1. AuP2 (C2/c): r²SCAN formation energy from the elements -0.08 eV per atom
2. Sr1 Te3 (P4̄2₁m, No. 113): B1WC average volume per atom 31.6 Å³ per atom
3. Ga2 Mn1 Ni1 Rh4 (P4/mmm, No. 123): r²SCAN N(EF) 0.28 per eV per atom
4. Ga1 In2 Mn1 O6 (P1, No. 1): r2SCAN+U hole mass 27° off [11̄1] 1.8 m_0, hole mass 10° off [011] 8.2 m_0, hole effective mass at 8 degrees from the crystallographic a direction 8.6 m_0
5. Cu2P7 (C2/m), C on P's site, site 8j at 0.12 0.34 0.17, in the growth that favours it most: r2SCAN with HSE06 band edges formation energy for EF in the middle of the band gap 1.50 eV
6. Cr2MoO6 (P42/mnm): r2SCAN+U effective mass of electrons 1.40 m_0
7. La1 O3 Sc1 (R3̄, No. 148): r²SCAN εs 22.3; vs experiment: La1 O3 Sc1 (Pnma): static permittivity = 30 (298 K)
8. Al1 Cs6 Sb3 (P2₁/m, No. 11): r2SCAN + SOC valence-band spin-splitting energy 0.00 meV, valence-band spin-splitting coefficient α 0.00 eV Å, SOC-induced conduction-band spin splitting 0.00 meV, spin-splitting coefficient αCB 0.00 eV Å